First-principles data

Task: estimate the DFT-r2SCAN result for tetragonal AgCuZnGeTe$_4$ in I$\bar{4}$, tetragonal.
Answer: atomic volume 28.8 Å^3/atom

Task: estimate the r²SCAN+rVV10 result for Zn2Pb4I11Br in Pm.
Answer: m$_e$* 0.34 m0

Q: What does a dielectric-dependent hybrid with spin–orbit coupling give for the junction between BaTiO$_3$ and BaSn$_{0.25}$Ti$_{0.75}$O$_3$, strained to BaTiO$_3$ (001) (remark: this method failed a lab check: barrier for electrons)?
A: The electron barrier from BaTiO$_3$ into BaSn$_{0.25}$Ti$_{0.75}$O$_3$ is -0.114 eV.

Task: estimate the DFT-r2SCAN result for tetragonal SrPd$_2$GaSb (strontium palladium gallium antimonide) in P4/nmm, tetragonal.
Answer: Ga NQCC (absolute value) 19.5 MHz, frequency of the uppermost Ga NQR line 9.77 MHz, EFG V$_{zz}$ (Sb) 7.42 ×10²¹ V/m², quadrupole asymmetry parameter for antimony 0.00, Sb NQCC (absolute value) 97.4 MHz and frequency of the uppermost Sb NQR line 29.2 MHz